RhCu4 (space group R-3m, #166) | r2SCAN meta-GGA | cell volume V (hexagonal axes, Z = 3) 181.1 Å³ | volume per atom 12.07 Å³
NiMnTe3 (space group P-3, #147) | r2SCAN+rVV10 | cell volume V (Z = 12) 1584 Å³ | volume per atom 26.40 Å³